Calculated properties

Crystal & Space group & Functional & Heat of formation [eV atom⁻¹] \\
\hline
orthorhombic Cl1 Cs1 O1 Rb2 & Amm2, No. 38 & r2SCAN+rVV10 & -1.57 \\